Compound & Space group & Theory & Conventional cell volume [Å³] & Number of atoms in the cell \\
\hline
H7 Mn4 & P2$_{1}$/m & r2SCAN+rVV10 & 177.3 & 22 \\